Crystal & Symmetry & Method & Result \\
\hline
NbIr & P2/m & DFT (r2SCAN) & volume of the conventional unit cell (Z = 3) 95.53 Å³; volume per atom 15.92 Å³ \\
Br6 Rb2 Se1 & Fm$\bar{3}$m & rev-vdW-DF2 & volume of the conventional unit cell 1157 Å³; number of formula units Z 4; volume per atom 32.15 Å³ \\
Ge1 In1 Sb3 Zn1 & Cm & r²SCAN+rVV10 & volume of the conventional unit cell (12 atoms) 362.4 Å³ \\
S7 Sb8 Se2 Te3 & Pm & PET-MAD-S 1.6+D3(BJ) (machine-learned potential) & volume of the conventional unit cell (20 atoms) 553.3 Å³ \\
uranium antimonide (USb) & Pm$\bar{3}$m & DFT (PBEsol) & volume of the conventional unit cell 49.25 Å³; number of formula units Z 1 \\
chalcopyrite BeSnAs$_2$ & - & DFT (r2SCAN) & volume of the conventional unit cell (Z = 4) 356.5 Å³ \\
Li3 S3 Sc1 Te3 Y2 & P31m & PET-MAD-S 1.6 (machine-learned potential) & volume of the conventional unit cell 308.3 Å³; number of formula units Z 1 \\
ordered Ga$_{0.5}$Al$_{0.5}$Sb & P$\bar{4}$m2 & DFT (PBEsol) & volume of the conventional unit cell 115.2 Å³; number of atoms in the cell 4 \\
Ge3 Ni4 Si1 & Cm & MACE-MPA-0 (machine-learned potential) & volume of the conventional unit cell 212.8 Å³; number of formula units Z 2 \\
calcium lanthanum hydride (CaLaH$_5$) & R3m & DFT (r2SCAN) & volume of the conventional unit cell (hexagonal axes, 21 atoms) 254.7 Å³ \\
nickel copper arsenide (NiCuAs) & F$\bar{4}$3m & DFT (PBEsol) & volume of the conventional unit cell 165.1 Å³; number of formula units Z 4; volume per atom 13.76 Å³ \\
chalcopyrite CuInTe$_2$ & - & DFT-LDA & volume of the conventional unit cell (16 atoms) 454.5 Å³ \\